{"formula": "CsCrS2", "sg": "R-3m, #166", "xc": "DFT-r2SCAN", "unit cell volume (hexagonal axes, Z = 3) [Å³]": 277.5}
{"formula": "Ti3Co4", "sg": "I4/mmm, #139", "xc": "DFT-r2SCAN", "cell volume (Z = 2) [Å³]": 185.5}
{"formula": "ZrSiO4", "sg": "P-3m1, #164", "xc": "rigid-ion Morse (force field)", "cell volume V [Å³]": 286.5, "number of formula units Z": 2, "volume per atom [Å³]": 23.88}
{"formula": "Sc5Al3N8", "sg": "Pm, #6", "xc": "DFT-PBE", "unit cell volume [Å³]": 166.7, "number of formula units Z": 1}
{"formula": "In3Ga2As2Sb3", "sg": "R3m, #160", "xc": "DFT-HSE06", "unit cell volume (hexagonal axes, 30 atoms) [Å³]": 898.5}
{"formula": "SrCaH4", "sg": "Pnma", "xc": "DFT-r2SCAN", "conventional cell volume [Å³]": 319.4, "number of formula units Z": 4}
{"formula": "Ag4Li2InGa", "sg": "P4/mmm", "xc": "r²SCAN+SOC", "volume of the unit cell [Å³]": 133.5, "number of atoms in the cell": 8}
{"formula": "Nb5TcNi2B6", "sg": "Cm, #8", "xc": "DFT-r2SCAN", "unit cell volume (Z = 2) [Å³]": 306.3}